DFT results

Calculations on Ba2Sr(CO3)3 in P63mc with derived from diffusion Monte Carlo on cohesion (with LDA's fixed nodes) and from the RPA on formation and cohesion (on r²SCAN's orbitals) yield an amount by which the random phase approximation underestimates the cohesive energy of 0.28 eV per atom.